DFT results

Calculations on SrCaAu₂Si₂ (P-3m1) with HSE06 (remark: doubtful: it includes the strain energy of another functional's geometry) yield a formation energy per atom of -0.61 eV per atom.
Calculations on Ag₈Cu₈Hg₈CrGe₇S₃₂ (I-4) with r2SCAN yield a formation energy per atom of -0.34 eV per atom.
With PBEsol, we obtain for CaZr₄N₅ (I4/m) a formation energy per atom of -1.82 eV per atom.
Calculations on Y₄C₂SbAs (P-6m2) with PET-OMat-S (machine-learned potential) yield a formation energy per atom of -0.73 eV per atom.
Calculations on Mg₂In₄Ge₂AsP₇ (Cm) with HSE06 yield a formation energy per atom of -0.35 eV per atom.
With SevenNet-l3i5 (machine-learned potential), we obtain for LaIrPtSi₂ (P4/nmm) a formation energy per atom of -1.11 eV per atom.
Calculations on Ag₂CuGeS₄ (I-4) with r2SCAN yield a formation energy per atom of -0.30 eV per atom.
Calculations on TaPt₃ (P6₃/mmc) with r2SCAN yield a formation energy per atom of -0.74 eV per atom.